Calculated properties

Cu2ZnSiS4 (Pmn21), +0.75% uniaxial strain along [001] / GGA-PBEsol / median of the optical transition energies 5.379 eV / E(ε) − E(0) 0.414 meV per atom / uniaxial stress σ (positive in tension) 1.089 GPa
Cu2SiSe3 (Cc), +4.5% biaxial strain in the (100) plane / MS1 / median of the optical transition energies 3.231 eV
rhombohedral Mg2LaTaO6 (R-3), under an applied pressure of 10 GPa / r²SCAN / median of the optical transition energies 9.259 eV
orthorhombic HfSi3C4 (Amm2), Imm2 ordered phase, 42% dissimilar pairs / AK13 / median of the optical transition energies 6.292 eV
triclinic Sn2PbGe2STe4 (P1) / PBEsol0 / median of the optical transition energies 2.953 eV
YScC3N6 (Cm), 1 + 1 superlattice / r²SCAN / median of the optical transition energies 6.707 eV
KScO2 (P63/mmc) / r²SCAN / median of the optical transition energies 8.827 eV